Cu<sub>8</sub>NiCo<sub>3</sub> (#164) | PBEsol | DOS within ~0.4 eV of E<sub>F</sub>: 0.799 states/eV per atom | DOS spin polarization near E<sub>F</sub>: -48.71 % | Voigt–Reuss–Hill shear modulus: 76.57 GPa | E<sub>Hill</sub>: 202.3 GPa | C11: 331.2 GPa | C12: 144.9 GPa
calcium metaborate tetrahydrate (#2) | HSE06 | calculated E<sub>g</sub> (1L): 6.17 eV
MgTiF6 (R-3), at 300 K | r2SCAN | upper cut-off frequency enclosing 50% of the integrated spectral thermal conductivity κ(ω) for 100 nm grains: 104 cm-1 | upper cut-off frequency enclosing 90% of the integrated spectral thermal conductivity κ(ω) for 100 nm grains: 359 cm-1
InCaCsS<sub>3</sub> (#63), gap: G0W0, wavelength: 193, period: 100, width: 30, height: 150 | r²SCAN with the gap of G0W0 from r²SCAN, with independent particles | Re(ñ) of the film at 193 nm: 2.85 | extinction coefficient k of the film at 193 nm: 0.93
(10-10) Fe<sub>3</sub>CrNb<sub>2</sub> surface (#194), film 4.2 angstroms in thickness | PBEsol+DMFT | largest paramagnetic-state d-shell local moment at long times: 1.143 μB | largest instantaneous d-shell magnetic moment: 2.133 μB | m*/m<sub>band</sub>: 1.921
Sr2MnUO6 (P21/c) | r²SCAN+U | average volume per atom: 14.3 Å³/atom
4Hb-TaS2 (P63/mmc), -2.25% biaxial strain in the (11-20) plane | r2SCAN | DOS within ~0.4 eV of E<sub>F</sub>: 0.494 states/eV per atom
PdRbPS<sub>4</sub> (#140) | r²SCAN+rVV10 | E<sub>f</sub>: -0.73 eV atom⁻¹